{"formula": "As₂S₂Se", "sg": "Pnnm, orthorhombic", "xc": "mBEEF", "computed energy gap [eV]": 0.3, "experimental value": "As2S2Se (amorphous): optical gap 2.1 eV"}
{"formula": "Cs2Li3GaO4", "sg": "Ibam", "xc": "GW (G0W0@r²SCAN)", "computed energy gap [eV]": 6.6}
{"formula": "LiHf3NiPd2AlSn2", "sg": "Imm2", "xc": "DFT-r2SCAN", "computed energy gap [eV]": 0.6}
{"formula": "Cd₂Rb₂SSe₂", "sg": "C2/m, monoclinic", "xc": "r²SCAN+rVV10", "computed energy gap [eV]": 1.7}
{"formula": "F₆IrSr", "sg": "R3̄, rhombohedral", "xc": "DFT-r2SCAN", "computed energy gap [eV]": 0.5}
{"formula": "H₈SrY₂", "sg": "P4/mmm, tetragonal", "xc": "DFT-HSE06", "computed energy gap [eV]": 0.4}
{"formula": "Ag₂GeHgS₂Te₂", "sg": "C2, monoclinic", "xc": "r²SCANh", "computed energy gap [eV]": 0.7}
{"formula": "EuHgPb", "sg": "P6₃mc, hexagonal", "xc": "DFT-HSE06", "computed energy gap [eV]": 0.0}
{"formula": "Ba₂F₆Ni", "sg": "I4/mmm, tetragonal", "xc": "DFT-HSE06", "computed energy gap [eV]": 6.2}
{"formula": "IrO₆Sr₃Y", "sg": "R3̄c, rhombohedral", "xc": "DFT-HSE06", "computed energy gap [eV]": 3.9}
{"formula": "Ge₃SeTe₂", "sg": "P3̄m1, trigonal", "xc": "GW (G0W0@HSE06)", "computed energy gap [eV]": 0.4}
{"formula": "Nb2TiMo", "sg": "F-43m", "case": "on the lattice of Nb2WMo", "xc": "DFT (LDA)", "computed energy gap [eV]": 0.0}
{"formula": "Ca₄F₄STe", "sg": "Cmmm, orthorhombic", "case": "+2.4% [010] uniaxial strain", "xc": "DFT-HSE06", "computed energy gap [eV]": 3.2}
{"formula": "CoGeTe", "sg": "P2₁/c, monoclinic", "xc": "r²SCAN+rVV10", "computed energy gap [eV]": 0.4, "experimental value": "CoGeTe (orthorhombic, Pbca): band gap 0.6 eV (approximate)"}
{"formula": "Be8CoIrAl2", "sg": "P-4m2", "case": "at 3 GPa", "xc": "DFT-HSE06", "computed energy gap [eV]": 0.7}
{"formula": "CaF₈Na₂Tl", "sg": "Pmmm, orthorhombic", "xc": "DFT-HSE06", "computed energy gap [eV]": 0.0}
{"formula": "thortveitite (scandium pyrosilicate)", "sg": "C2/m, monoclinic", "case": "biaxially strained by +1.5% in the (100) plane", "xc": "DD-RSH-CAM", "computed energy gap [eV]": 8.8}
{"formula": "Y2CuPdO6", "sg": "P21/c", "xc": "DFT-HSE06", "computed energy gap [eV]": 1.9}
{"formula": "In3Ga3SeTe5", "sg": "Cm", "xc": "r²SCAN+D3(BJ)", "computed energy gap [eV]": 1.1}
{"formula": "Mg₂O₃Zn", "sg": "P3m1, trigonal", "case": "at 12 gigapascals", "xc": "DFT-HSE06", "computed energy gap [eV]": 3.8}
{"formula": "BGa₂N₃", "sg": "Imm2, orthorhombic", "case": "at 7.5 gigapascals", "xc": "DD-RSH-CAM", "computed energy gap [eV]": 4.9}
{"formula": "Hg₂MgTe₆Zn₃", "sg": "Pmm2, orthorhombic", "case": "at 3 gigapascals", "xc": "DFT-HSE06", "computed energy gap [eV]": 1.5}
{"formula": "OTi₃Zn", "sg": "Cmcm, orthorhombic", "xc": "DFT-r2SCAN", "computed energy gap [eV]": 0.0}
{"formula": "ordered Cs₀.₅Rb₀.₅LaO₂", "sg": "P6̄m2, hexagonal", "case": "-2% [11̄00] uniaxial strain", "xc": "DFT-HSE06", "computed energy gap [eV]": 4.4}
{"formula": "GaGe₂Mn₂Zn", "sg": "Cmcm, orthorhombic", "xc": "HSE12s", "computed energy gap [eV]": 0.0}
{"formula": "CuLi₈", "sg": "C2/m, monoclinic", "case": "same cell size and shape as Ag₈Cu", "xc": "WC", "computed energy gap [eV]": 0.0}
{"formula": "Ag₂LuMg", "sg": "P4/mmm, tetragonal", "xc": "optB88-vdW", "computed energy gap [eV]": 0.0}
{"formula": "LaNiRhSn₂", "sg": "P4/nmm, tetragonal", "xc": "DFT-HSE06", "computed energy gap [eV]": 0.0}
{"formula": "Fr₂SeSnTe₂", "sg": "C2/m, monoclinic", "xc": "r²SCAN+rVV10", "computed energy gap [eV]": 1.7}
{"formula": "CMoTi", "case": "(112̄0) slab, thickness ≈ 8 Å, Hf substituted for the outermost Ti", "xc": "DFT-HSE06", "computed energy gap [eV]": 0.0}
{"formula": "CsCuTiSeS2", "sg": "Cmc21", "xc": "r²SCAN+rVV10", "computed energy gap [eV]": 0.4}
{"formula": "A15 CoV₃", "xc": "DFT-PBEsol", "computed energy gap [eV]": 0.0}